Calculated properties

Compound & Symmetry & Theory & Remark & Result \\
\hline
GdCCl & C2/m & r2SCAN+rVV10 & - & energy above hull (E$_{hull}$) 0.0 meV atom⁻¹; E$_{coh}$ 5.94 eV atom⁻¹; electronic density of states at the Fermi level N(E$_F$) 0.25 per eV per atom; unrenormalised electronic heat capacity coefficient 1.80 mJ/(mol K²); ρ 5.58 g/cm3 \\
CoAl with Bi substituted for 3 of the 10 Al atoms & - & r²SCAN & it fails the test of stability & excess volume relative to the pure elements -17.57 %; formation enthalpy -0.0142 eV/atom; energy above the convex hull of competing phases 0.3648 eV/atom \\
NbSnTeS2Se & Cm & PBEsol+DMFT & - & γ 7.878 mJ/(mol K²) \\
VSb$_2$S$_6$ & R3 & PBEsol+DMFT & - & γ 12.870 mJ/(mol K²) \\